Computed values

H_i in scandium molybdate [Pbcn] was studied in the study of a defect in DD-RSH-CAM (with r2SCAN's lattice and size correction), where its defect's donor level by DD-RSH-CAM, below the conduction-band bottom equals 2.52 eV, its defect's acceptor level by DD-RSH-CAM, above the valence-band top equals 7.38 eV, its defect's deepest level by DD-RSH-CAM, from the nearer band edge equals 2.52 eV and its formation energy of interstitial H⁺ at the valence-band top, from H2 gas, by DD-RSH-CAM equals -4.15 eV.